Calculated properties

Crystal; Space group; Method; Result
tetragonal Ga4Ti2La; I4/mmm; r²SCAN; average on-site plus induced spin moment μs per Ti 1.26 μB
trigonal HfRh2Ba3O9; P-3m1; r²SCAN; average on-site plus induced spin moment μs per Rh 1 μB
triclinic VSb3P6O24; P1; r2SCAN+U; average on-site plus induced spin moment μs per V 2 μB
monoclinic MnNiAg2O4; P2/m; r2SCAN+U; "average on-site plus induced spin moment μs per Ni 2 μB; average on-site plus induced spin moment μs per Mn 3 μB"
tetragonal Pd3Ti2Zr; P4/mmm; r²SCAN; average on-site plus induced spin moment μs per Ti 0.77 μB
tetragonal Sn2ScLa2; P4/mbm; r²SCAN; average on-site plus induced spin moment μs per Sc 0.54 μB
tetragonal Ga5FeHf; P4/mmm; r²SCAN; average on-site plus induced spin moment μs per Fe 1.39 μB
orthorhombic HfGd2O5; Cmcm; r²SCAN; average on-site plus induced spin moment μs per Gd 7 μB
olivine FeMnSiO4; -; r2SCAN+U; "average on-site plus induced spin moment μs per Mn 5 μB; average on-site plus induced spin moment μs per Fe 4 μB"
spherocobaltite (cobalt carbonate); -; r2SCAN+U; average on-site plus induced spin moment μs per Co 3 μB
tetragonal CoNa5O2Te; P4/mmm; r²SCAN; average on-site plus induced spin moment μs per Co 2 μB
tetragonal Mn2CaF6; P4_2/mnm; r2SCAN+U; average on-site plus induced spin moment μs per Mn 5 μB
rhombohedral GdLi2IO6; R-3; r²SCAN; average on-site plus induced spin moment μs per Gd 7 μB
monoclinic RhCuCa3O6; C2/c; r²SCAN; "average on-site plus induced spin moment μs per Cu 0.89 μB; average on-site plus induced spin moment μs per Rh 0.89 μB"
tetragonal AgPt2V; P4/mmm; r²SCAN; average on-site plus induced spin moment μs per V 1.46 μB
Co(NH3)2Cl2; C2/m; r2SCAN+U+rVV10; average on-site plus induced spin moment μs per Co 3 μB
tetragonal MnFr2Br5; I4mm; r2SCAN+U+rVV10; average on-site plus induced spin moment μs per Mn 4 μB
rhombohedral Mn3CaCl8; R-3m; r2SCAN+U+rVV10; average on-site plus induced spin moment μs per Mn 5 μB
tetragonal ZnFe3V2; P4/mmm; r²SCAN; average on-site plus induced spin moment μs per V 1.52 μB
Sc2CrC3; Pbam; r²SCAN; average on-site plus induced spin moment μs per Cr 1.1 μB
monoclinic nickel gallium sulfide; C2; r²SCAN; average on-site plus induced spin moment μs per Ni 2 μB
LaFePdSi2; I-4m2; r²SCAN; average on-site plus induced spin moment μs per Fe 2.87 μB
monoclinic Fe2Rb8O7; P2_1/c; r²SCAN; average on-site plus induced spin moment μs per Fe 4.87 μB
rhombohedral Al3CoY2; R-3m; r²SCAN; average on-site plus induced spin moment μs per Co 1.05 μB
hexagonal Ga3IrEu2; P6_3/mmc; r2SCAN+U; average on-site plus induced spin moment μs per Eu 7.13 μB
trigonal RuRhSrO6; P312; r²SCAN; "average on-site plus induced spin moment μs per Rh 0.96 μB; average on-site plus induced spin moment μs per Ru 1.93 μB"
orthorhombic Cu2Ti; Cmcm; r²SCAN; average on-site plus induced spin moment μs per Ti 0.68 μB